crystal & symmetry & theory & result \\
\hline
Au$_{2}$PuRbSb$_{2}$ & P$\bar{3}$m1 & r²SCAN+rVV10 & electric field gradient (EFG) V$_{zz}$ at rubidium nuclei -1.67 ×10²¹ V/m²; η of the EFG at Rb 0.07; magnitude of the Rb quadrupole coupling constant 5.40 MHz; position of the highest-frequency peak in the rubidium NQR spectrum 2.70 MHz; electric field gradient (EFG) V$_{zz}$ at antimony nuclei -25.2 ×10²¹ V/m² \\
Ag$_{2}$YCa & P4/mmm & DFT-r2SCAN & electric field gradient (EFG) V$_{zz}$ at silver nuclei -3.42 ×10²¹ V/m²; η of the EFG at Ag 0.64 \\
IrTa$_{2}$Hf$_{2}$ & I4/mmm & DFT-r2SCAN & electric field gradient (EFG) V$_{zz}$ at hafnium nuclei -2.32 ×10²¹ V/m²; η of the EFG at Hf 0.00; magnitude of the Hf quadrupole coupling constant 189 MHz; position of the highest-frequency peak in the hafnium NQR spectrum 40.5 MHz; electric field gradient (EFG) V$_{zz}$ at tantalum nuclei 19.5 ×10²¹ V/m²; η of the EFG at Ta 0.00 \\
K$_{2}$TeI$_{6}$ & P2$_{1}$/c & r²SCAN+rVV10 & electric field gradient (EFG) V$_{zz}$ at potassium nuclei -0.46 ×10²¹ V/m²; η of the EFG at K 0.15; magnitude of the K quadrupole coupling constant 0.674 MHz; position of the highest-frequency peak in the potassium NQR spectrum 0.338 MHz; electric field gradient (EFG) V$_{zz}$ at tellurium nuclei 1.94 ×10²¹ V/m²; η of the EFG at Te 0.69 \\
NbCr$_{2}$Ba$_{3}$O$_{9}$ & P$\bar{3}$m1 & r²SCAN+U & electric field gradient (EFG) V$_{zz}$ at chromium nuclei -4.12 ×10²¹ V/m²; η of the EFG at Cr 0.12; magnitude of the Cr quadrupole coupling constant 15.0 MHz; position of the highest-frequency peak in the chromium NQR spectrum 7.49 MHz; electric field gradient (EFG) V$_{zz}$ at niobium nuclei -1.56 ×10²¹ V/m²; η of the EFG at Nb 0.02 \\
Ce$_{3}$NaRb$_{4}$S$_{8}$ & R$\bar{3}$m & r²SCAN+rVV10 & electric field gradient (EFG) V$_{zz}$ at sodium nuclei 0.38 ×10²¹ V/m²; η of the EFG at Na 0.00; magnitude of the Na quadrupole coupling constant 0.957 MHz; position of the highest-frequency peak in the sodium NQR spectrum 0.479 MHz \\
CuPt$_{2}$Ba$_{6}$Br$_{3}$ & C2/m & r²SCAN+rVV10 & electric field gradient (EFG) V$_{zz}$ at copper nuclei -2.13 ×10²¹ V/m²; η of the EFG at Cu 0.07; magnitude of the Cu quadrupole coupling constant 11.3 MHz; position of the highest-frequency peak in the copper NQR spectrum 5.66 MHz \\
ordered Ba$_{0.25}$Sr$_{0.75}$Cu & P3m1 & r²SCAN+rVV10 & electric field gradient (EFG) V$_{zz}$ at barium nuclei -7.17 ×10²¹ V/m²; η of the EFG at Ba 0.00; magnitude of the Ba quadrupole coupling constant 40.9 MHz; position of the highest-frequency peak in the barium NQR spectrum 20.5 MHz \\
AuTi$_{2}$C & R$\bar{3}$m & DFT-r2SCAN & electric field gradient (EFG) V$_{zz}$ at titanium nuclei 1.72 ×10²¹ V/m²; η of the EFG at Ti 0.00; magnitude of the Ti quadrupole coupling constant 10.3 MHz; position of the highest-frequency peak in the titanium NQR spectrum 2.20 MHz; electric field gradient (EFG) V$_{zz}$ at carbon nuclei 0.08 ×10²¹ V/m²; η of the EFG at C 0.00 \\
In$_{3}$IrSr & P2$_{1}$/m & DFT-r2SCAN & electric field gradient (EFG) V$_{zz}$ at strontium nuclei 5.38 ×10²¹ V/m²; η of the EFG at Sr 0.30; magnitude of the Sr quadrupole coupling constant 39.7 MHz; position of the highest-frequency peak in the strontium NQR spectrum 6.56 MHz \\
Ga$_{4}$V$_{2}$Y & I4/mmm & DFT-r2SCAN & electric field gradient (EFG) V$_{zz}$ at yttrium nuclei 6.20 ×10²¹ V/m²; η of the EFG at Y 0.00; electric field gradient (EFG) V$_{zz}$ at vanadium nuclei -4.48 ×10²¹ V/m²; η of the EFG at V 0.00; magnitude of the V quadrupole coupling constant 5.64 MHz; position of the highest-frequency peak in the vanadium NQR spectrum 1.21 MHz \\
hexagonal YH$_{3}$ & P6$_{3}$cm & DFT-r2SCAN & electric field gradient (EFG) V$_{zz}$ at yttrium nuclei 3.65 ×10²¹ V/m²; η of the EFG at Y 0.40 \\
In$_{4}$NaI$_{5}$ & I4/m & r²SCAN+rVV10 & electric field gradient (EFG) V$_{zz}$ at sodium nuclei 0.49 ×10²¹ V/m²; η of the EFG at Na 0.00; magnitude of the Na quadrupole coupling constant 1.23 MHz; position of the highest-frequency peak in the sodium NQR spectrum 0.614 MHz; electric field gradient (EFG) V$_{zz}$ at indium nuclei 0.84 ×10²¹ V/m²; η of the EFG at In 0.69 \\
AuHf$_{3}$C$_{2}$ & P6$_{3}$/mmc & DFT-r2SCAN & electric field gradient (EFG) V$_{zz}$ at carbon nuclei 0.27 ×10²¹ V/m²; η of the EFG at C 0.00 \\
BaGa2Ge2O8 & P21/c & DFT-r2SCAN & electric field gradient (EFG) V$_{zz}$ at barium nuclei 8.18 ×10²¹ V/m²; η of the EFG at Ba 0.57; magnitude of the Ba quadrupole coupling constant 46.7 MHz; position of the highest-frequency peak in the barium NQR spectrum 24.6 MHz \\
PdCuKSe$_{5}$ & P2$_{1}$/m & DFT-r2SCAN & electric field gradient (EFG) V$_{zz}$ at potassium nuclei -0.99 ×10²¹ V/m²; η of the EFG at K 0.36; magnitude of the K quadrupole coupling constant 1.44 MHz; position of the highest-frequency peak in the potassium NQR spectrum 0.737 MHz; electric field gradient (EFG) V$_{zz}$ at copper nuclei 3.21 ×10²¹ V/m²; η of the EFG at Cu 0.01 \\
Hg2CdO2(SO4) & P-1 & DFT-r2SCAN & electric field gradient (EFG) V$_{zz}$ at cadmium nuclei -4.60 ×10²¹ V/m²; η of the EFG at Cd 0.80; electric field gradient (EFG) V$_{zz}$ at sulfur nuclei -1.14 ×10²¹ V/m²; η of the EFG at S 0.36; magnitude of the S quadrupole coupling constant 1.92 MHz; position of the highest-frequency peak in the sulfur NQR spectrum 0.978 MHz \\
YIn2AlSe6 & C2/c & r²SCAN+rVV10 & electric field gradient (EFG) V$_{zz}$ at yttrium nuclei -4.72 ×10²¹ V/m²; η of the EFG at Y 0.21; electric field gradient (EFG) V$_{zz}$ at indium nuclei -11.5 ×10²¹ V/m²; η of the EFG at In 0.52; magnitude of the In quadrupole coupling constant 214 MHz; position of the highest-frequency peak in the indium NQR spectrum 34.9 MHz \\
Cs4Au7Sn2 & R-3m & DFT-r2SCAN & electric field gradient (EFG) V$_{zz}$ at tin nuclei 7.71 ×10²¹ V/m²; η of the EFG at Sn 0.00 \\
TmO$_{2}$H$_{2}$Cl & P2$_{1}$/m & r²SCAN+rVV10 & electric field gradient (EFG) V$_{zz}$ at chlorine nuclei -5.16 ×10²¹ V/m²; η of the EFG at Cl 0.53; magnitude of the Cl quadrupole coupling constant 10.2 MHz; position of the highest-frequency peak in the chlorine NQR spectrum 5.33 MHz \\
Ca$_{2}$BN$_{2}$Br & R$\bar{3}$m & DFT-r2SCAN & electric field gradient (EFG) V$_{zz}$ at bromine nuclei 5.61 ×10²¹ V/m²; η of the EFG at Br 0.00; magnitude of the Br quadrupole coupling constant 41.9 MHz; position of the highest-frequency peak in the bromine NQR spectrum 20.9 MHz \\
La4PtSe2S & P2/m & r²SCAN+rVV10 & electric field gradient (EFG) V$_{zz}$ at sulfur nuclei 0.95 ×10²¹ V/m²; η of the EFG at S 0.35; magnitude of the S quadrupole coupling constant 1.59 MHz; position of the highest-frequency peak in the sulfur NQR spectrum 0.810 MHz \\
Nb3MoGa2C2 & P3m1 & DFT-r2SCAN & electric field gradient (EFG) V$_{zz}$ at molybdenum nuclei -1.14 ×10²¹ V/m²; η of the EFG at Mo 0.00; magnitude of the Mo quadrupole coupling constant 0.609 MHz; position of the highest-frequency peak in the molybdenum NQR spectrum 0.183 MHz \\
Ta$_{5}$Ge$_{3}$C & P6$_{3}$/mcm & DFT-r2SCAN & electric field gradient (EFG) V$_{zz}$ at germanium nuclei 11.0 ×10²¹ V/m²; η of the EFG at Ge 0.66; magnitude of the Ge quadrupole coupling constant 52.3 MHz; position of the highest-frequency peak in the germanium NQR spectrum 8.41 MHz; electric field gradient (EFG) V$_{zz}$ at carbon nuclei -0.58 ×10²¹ V/m²; η of the EFG at C 0.00 \\